Simulation summary

Cd2SeS (I-42d)
functional: r2SCAN+SOC
intrinsic Seebeck coefficient at 900 K: -500 uV/K

Li3Ce2HfS6 (C2/m)
functional: r2SCAN
V/N: 21 Å³ per atom

PtAu3 (I4/mmm), element: Pt
functional: r2SCAN
avg. screening shift (Pt 4f7/2): 0.44 eV

NaMgInCl6 (P-31c)
functional: r2SCAN+rVV10
me* in the ab plane: 0.78 m0
effective mass of electrons along the crystallographic c axis: 1.1 m0